When Ca2Ni6As5 (space group I4/mmm) is calculated with DFT (r2SCAN), the energy above the convex hull is 30 meV/atom, the cohesive energy is 4.17 eV atom⁻¹, the density of states at the Fermi energy is 0.61 per eV per atom, the Sommerfeld constant without mass enhancement is 18.8 mJ/(mol K²) and the crystallographic density D_x is 6.62 g/cc.
We ran DFT (r2SCAN) on Hf2Zr4In3C3 (space group C2/c) and found that its energy above the convex hull is 0.0 meV/atom, its cohesive energy is 6.29 eV atom⁻¹, its density of states at the Fermi energy is 0.25 per eV per atom, its Sommerfeld constant without mass enhancement is 7.0 mJ/(mol K²), its crystallographic density D_x is 8.42 g/cc and its energy of formation including the spin-orbit interaction is -0.831 eV atom⁻¹.
We ran DFT (r2SCAN) on KNaNdNbO5 (space group P4/nmm) and found that its constant-volume heat capacity (Cv, 50 K) is 37.8 J/(mol K), its constant-volume heat capacity (Cv, 100 K) is 90.0 J/(mol K), its constant-volume heat capacity (Cv, 200 K) is 152.1 J/(mol K), its constant-volume heat capacity (Cv, 298 K) is 181.8 J/(mol K), its constant-volume heat capacity (Cv, 600 K) is 211.5 J/(mol K) and its constant-volume heat capacity (Cv, 1000 K) is 219.6 J/(mol K).
We ran DFT (r2SCAN) on La6RhZn5 (space group #71) and found that its energy above the convex hull is 22 meV/atom, its cohesive energy is 3.43 eV atom⁻¹, its density of states at the Fermi energy is 0.69 per eV per atom, its Sommerfeld constant without mass enhancement is 19.6 mJ/(mol K²) and its crystallographic density D_x is 6.78 g/cc.
We ran DFT (r2SCAN) on Co2Rh9Pt (space group P4/mmm) and found that its energy above the convex hull is 40 meV/atom, its cohesive energy is 5.33 eV atom⁻¹, its density of states at the Fermi energy is 1.14 per eV per atom, its Sommerfeld constant without mass enhancement is 32.2 mJ/(mol K²), its crystallographic density D_x is 12.65 g/cc and its energy of formation including the spin-orbit interaction is 0.008 eV atom⁻¹.
We ran PBEsol+DMFT on Ta2NbGe2(100) (space group #127) (slab thickness = 3.4 Å) and found that its electronic specific heat coefficient C_el/T is 16.890 mJ/(mol K²).
We ran r²SCAN+rVV10 on amorphous Sn60Al40 oxide (remark: a learned potential made the glass) and found that its phonon contribution to the entropy at 300 K is 2.02 k_B per atom and its E_ZPE is 77.0 meV/atom.
We ran PBEsol+DMFT on CoGe(001) (space group #62) (slab thickness = 6.0 Å) and found that its electronic specific heat coefficient C_el/T is 4.154 mJ/(mol K²).
We ran DFT (r2SCAN) on ScNb3Mn8 (space group #8) and found that its cohesive energy is 4.17 eV atom⁻¹, its density of states at the Fermi energy is 0.70 per eV per atom, its Sommerfeld constant without mass enhancement is 19.7 mJ/(mol K²) and its crystallographic density D_x is 6.99 g/cc.
When Y2PSe (space group #166) is calculated with DFT (r2SCAN), the energy above the convex hull is 0.0 meV/atom, the cohesive energy is 5.59 eV atom⁻¹, the density of states at the Fermi energy is 0.33 per eV per atom, the Sommerfeld constant without mass enhancement is 3.12 mJ/(mol K²) and the crystallographic density D_x is 5.09 g/cc.
When Sr2Sb2Te (space group I4/mmm) is calculated with r²SCAN+rVV10, the energy above the convex hull is 95 meV/atom, the cohesive energy is 3.61 eV atom⁻¹, the density of states at the Fermi energy is 0.19 per eV per atom, the Sommerfeld constant without mass enhancement is 2.20 mJ/(mol K²), the crystallographic density D_x is 5.48 g/cc and the energy of formation including the spin-orbit interaction is -1.209 eV atom⁻¹.
We ran DFT (r2SCAN) on PtAg3Au12 (space group P4/mmm) and found that its energy above the convex hull is 9 meV/atom, its cohesive energy is 3.50 eV atom⁻¹, its density of states at the Fermi energy is 0.26 per eV per atom, its Sommerfeld constant without mass enhancement is 9.6 mJ/(mol K²), its crystallographic density D_x is 17.29 g/cc and its energy of formation including the spin-orbit interaction is -0.035 eV atom⁻¹.
When Na4PaPu3S8 (space group R-3m) is calculated with DFT (r2SCAN), the energy above the convex hull is 3 meV/atom, the cohesive energy is 4.65 eV atom⁻¹, the density of states at the Fermi energy is 0.63 per eV per atom, the Sommerfeld constant without mass enhancement is 23.8 mJ/(mol K²), the crystallographic density D_x is 5.69 g/cc and the energy of formation including the spin-orbit interaction is -1.875 eV atom⁻¹.
When a-As18Sb22Se60 (at.%) is calculated with r²SCAN+rVV10 (remark: a learned potential made the glass), the phonon contribution to the entropy at 300 K is 5.27 k_B per atom and the E_ZPE is 23.4 meV/atom.
We ran DFT (r2SCAN) on Nb2SnC MAX phase and found that its constant-volume heat capacity (Cv, 50 K) is 20.0 J/(mol K), its constant-volume heat capacity (Cv, 100 K) is 49.2 J/(mol K), its constant-volume heat capacity (Cv, 200 K) is 73.6 J/(mol K), its constant-volume heat capacity (Cv, 298 K) is 84.4 J/(mol K), its constant-volume heat capacity (Cv, 600 K) is 95.2 J/(mol K) and its constant-volume heat capacity (Cv, 1000 K) is 98.0 J/(mol K).
We ran DFT (r2SCAN) on Ca6MgNi2 (space group #71) and found that its energy above the convex hull is 45 meV/atom, its cohesive energy is 2.65 eV atom⁻¹, its density of states at the Fermi energy is 0.74 per eV per atom, its Sommerfeld constant without mass enhancement is 15.66 mJ/(mol K²) and its crystallographic density D_x is 2.37 g/cc.
We ran DFT (r2SCAN) on FeNiIr2 (space group #12) and found that its energy above the convex hull is 40 meV/atom, its cohesive energy is 5.97 eV atom⁻¹, its density of states at the Fermi energy is 0.93 per eV per atom, its Sommerfeld constant without mass enhancement is 8.72 mJ/(mol K²), its crystallographic density D_x is 15.94 g/cc and its energy of formation including the spin-orbit interaction is -0.089 eV atom⁻¹.
We ran r²SCAN+rVV10, harmonic, at constant volume on KZnAs (space group #129) and found that its harmonic vibrational heat capacity at 298 K calculated with r2SCAN is 72.0 J/(mol K).
We ran PBEsol+DMFT on Hf3VN (space group Pm-3m) (on the lattice of Hf3TiN) and found that its electronic specific heat coefficient C_el/T is 17.030 mJ/(mol K²).
We ran DFT (r2SCAN) on Sc3Ir4Si4 (space group #71) and found that its energy above the convex hull is 82 meV/atom, its cohesive energy is 6.46 eV atom⁻¹, its density of states at the Fermi energy is 0.36 per eV per atom, its Sommerfeld constant without mass enhancement is 9.3 mJ/(mol K²), its crystallographic density D_x is 9.80 g/cc and its energy of formation including the spin-orbit interaction is -1.062 eV atom⁻¹.
We ran r²SCAN+rVV10 on AuS (space group #12) and found that its constant-volume heat capacity (Cv, 50 K) is 17.8 J/(mol K), its constant-volume heat capacity (Cv, 100 K) is 28.0 J/(mol K), its constant-volume heat capacity (Cv, 200 K) is 40.8 J/(mol K), its constant-volume heat capacity (Cv, 298 K) is 45.2 J/(mol K), its constant-volume heat capacity (Cv, 600 K) is 48.6 J/(mol K) and its constant-volume heat capacity (Cv, 1000 K) is 49.4 J/(mol K).
We ran PBEsol+DMFT on LaNi (space group #63) and found that its electronic specific heat coefficient C_el/T is 4.116 mJ/(mol K²). When it is measured, the Sommerfeld coefficient is 5 mJ/(mol K²).
We ran DFT (r2SCAN) on ordered ScSe0.5S0.5 (space group #194) and found that its energy above the convex hull is 0.0 meV/atom, its cohesive energy is 5.40 eV atom⁻¹, its density of states at the Fermi energy is 0.35 per eV per atom, its Sommerfeld constant without mass enhancement is 1.66 mJ/(mol K²) and its crystallographic density D_x is 4.41 g/cc.
We ran DFT (r2SCAN) on Pt12CuIn3 (space group #123) and found that its energy above the convex hull is 18 meV/atom, its cohesive energy is 5.30 eV atom⁻¹, its density of states at the Fermi energy is 0.96 per eV per atom, its Sommerfeld constant without mass enhancement is 36.3 mJ/(mol K²), its crystallographic density D_x is 18.12 g/cc and its energy of formation including the spin-orbit interaction is -0.312 eV atom⁻¹.